Formula  Symmetry  System  Method  Remark  Result
Y6PdZn5(100) slab  Immm, No. 71  top layer Y6PdZn5, then Y6PdZn5  r2SCAN  -  Y surface-atom displacement along the outward normal, referenced to the slab center 0.01 Å; Pd surface-atom displacement along the outward normal, referenced to the slab center -0.45 Å; Zn surface-atom displacement along the outward normal, referenced to the slab center -0.08 Å
InAlN (In fraction 0.125)/AlGaN (Al fraction 0.75) heterostructure, strained to AlN (0001)  -  -  HSE06 + spin-orbit coupling  -  conduction band step from In0.125Al0.875N to Al0.75Ga0.25N 0.367 eV; calculated E_g(In0.125Al0.875N) 4.462 eV; calculated E_g(Al0.75Ga0.25N) 5.042 eV
Ag5Al4(1-10) slab  P-1, No. 2  -  r2SCAN  -  vacuum work function 4.3 eV
KCo(SO4)2  P-1, No. 2  -  r²SCAN+U shifted to the HSE06 gap  -  RI (long-wavelength limit) 1.79; ε_inf 3.20; optical constant n at 589 nm 1.92; optical birefringence (λ → ∞) 0.200; birefringence value (Δn) at λ = 589 nm 0.328; photon energy hν at the 1 per micron onset of direct absorption 2.74 eV
Li2ThPbSe4  P2/m  -  r2SCAN  -  lowest zone-center optical phonon frequency (negative if imaginary) -33.67 cm⁻¹; mean electronic dielectric constant ε_∞ 7.087; zero-frequency electronic refractive index (directional average) 2.662
C17H13F3O2S  P-1, No. 2  -  HSE06  -  calculated lowest direct bandgap 3.55 eV; calculated band gap in the presence of spin-orbit coupling 3.50 eV
NiRh4Ga3  Pmmm, No. 47  -  r2SCAN  -  log-log slope of magnetic moment versus volume 0.61; incompressibility K 216 GPa
Ni3Si(100) grown on Y2SiO5(20-1)  -  -  r²SCAN+rVV10  this method failed a lab check: work of separation  work of separation per unit area 1.49 J m-2